First-principles data

Hf2AsN [P6_3/mmc]
functional: r2SCAN meta-GGA
calculated band-gap energy (incl. SOC): 0.00 eV

Pt4CuAl3 [I4/mmm]
functional: r2SCAN meta-GGA
calculated band-gap energy (incl. SOC): 0.00 eV

LaYAu2Ge2 [P3m1]
functional: HSE06 hybrid DFT
calculated band-gap energy (incl. SOC): 0.00 eV

BaBi [P6_3/mmc]
functional: r2SCAN+rVV10
calculated band-gap energy (incl. SOC): 0.00 eV